HfTeO5 (space group C2/c) by a photodiode's simulation (drift-diffusion, with HSE06's gap and AMSET on r2SCAN's bands) => photodiode cut-off frequency 3.72 GHz, bandwidth-efficiency product (BEP) 3.72 GHz, saturation photocurrent density 395.3 A/cm², QE (λ = 193 nm) 100 %